First-principles data

According to r2SCAN+rVV10, rhombohedral ScLaBa₃S₆ (R-3c, No. 167) has an avg. on-site spring constant k of Ba of 71 N/m, an avg. on-site spring constant k of La of 146 N/m, an avg. on-site spring constant k of Sc of 140 N/m and an avg. on-site spring constant k of S of 88 N/m. At the r2SCAN+U level, Sr6Ni5O15 (R32) shows an avg. on-site spring constant k of Sr of 108 N/m, an avg. on-site spring constant k of Ni of 503 N/m and an avg. on-site spring constant k of O of 194 N/m. According to r2SCAN, orthorhombic ordered TiGe₁.₅Si₀.₅ (Pmma, No. 51) has an avg. on-site spring constant k of Ti of 169 N/m, an avg. on-site spring constant k of Ge of 147 N/m and an avg. on-site spring constant k of Si of 133 N/m. According to r2SCAN, rhombohedral HfH₂Te (R3m, No. 160) has an avg. on-site spring constant k of Hf of 200 N/m, an avg. on-site spring constant k of H of 57 N/m and an avg. on-site spring constant k of Te of 164 N/m.